We ran HSE06 on CuPt-ordered GaAlAs2 (space group R3m) and found that its computed bandgap energy is 1.69 eV.

We ran HSE06 on Cs₂KAlH₆ (space group Fm-3m) and found that its computed bandgap energy is 3.95 eV.

We ran HSEsol on BiSF (space group P6₃mc) and found that its computed bandgap energy is 2.27 eV.

When CrV(PO4)2 (space group P1) is calculated with HSE06, the computed bandgap energy is 2.31 eV.

We ran r2SCAN on TiMo8 (space group I4/mmm) and found that its computed bandgap energy is 0.00 eV.

When Sr₂MnReO₆ (space group P2₁/c) is calculated with HSE06, the computed bandgap energy is 0.94 eV.

We ran HSE06 on Na2BaMnI6 (space group R3) and found that its computed bandgap energy is 4.38 eV.

We ran r2SCAN+rVV10 on BiHgN (space group C2/m) and found that its computed bandgap energy is 0.00 eV.